Calculated properties

formula	space group	method	result
Cu₄CoNb	F4̄3m	MACE-MPA-0 (machine-learned potential)	unit-cell volume 303.7 Å³; number of atoms in the cell 24
Al₂Pr₂SrO₇	I4/mmm	r2SCAN+rVV10	unit-cell volume (24 atoms) 282.0 Å³
NdIrInAl2Ga2	P-4m2	SevenNet-l3i5 (machine-learned potential)	unit-cell volume 139.3 Å³; number of formula units Z 1
AlAgLa₄	P2₁/m	r2SCAN	unit-cell volume 368.3 Å³; number of formula units Z 2
ZnCd₂Pt	Pmm2	PBE	unit-cell volume 71.57 Å³; number of atoms in the cell 4; volume per atom 17.89 Å³
Mo₂W₃Nb₄	P3̄m1	PBEsol	unit-cell volume (9 atoms) 146.9 Å³
ferroelectric LiNbO3	R3c	SevenNet-0 (machine-learned potential)	unit-cell volume (hexagonal axes) 334.1 Å³; number of atoms in the cell 30; volume per atom 11.14 Å³
CuInCl4	P2/m	PBE+D3(BJ)	unit-cell volume 137.8 Å³; number of formula units Z 1
Zn₅CdS₆	R3	r2SCAN	unit-cell volume (hexagonal axes, Z = 3) 736.3 Å³
CdCaF₄	P4/mmm	PBE	unit-cell volume 83.45 Å³; number of atoms in the cell 6
GeTiO₄	Cmmm	PBEsol	unit-cell volume 119.1 Å³; number of formula units Z 2; volume per atom 9.928 Å³
AlKTe₂	I4̄m2	r2SCAN	unit-cell volume 265.8 Å³; number of formula units Z 2
Ni2NbSi	P21	r2SCAN	unit-cell volume (24 atoms) 297.1 Å³
GaIn₂NAs₂	Imm2	PET-OMat-S (machine-learned potential)	unit-cell volume 268.5 Å³; number of formula units Z 2; volume per atom 22.37 Å³
Ni₂SrBa₃P₂O₁₂	P4̄m2	r2SCAN	unit-cell volume (20 atoms) 236.0 Å³
Al₄InPAs₄	Imm2	GFN1-xTB (tight binding)	unit-cell volume 450.2 Å³; number of formula units Z 2; volume per atom 22.51 Å³